Simulation summary

HfNiGe in Pnma, (001) surface, ending in Ni over Ge by r²SCAN → outward relaxation of surface Ni atoms relative to the slab center -0.26 angstrom
cubic Laves phase Mo₂Hf(111) surface, a half layer of Mo termination above Hf by r²SCAN → outward relaxation of surface Mo atoms relative to the slab center -0.28 angstrom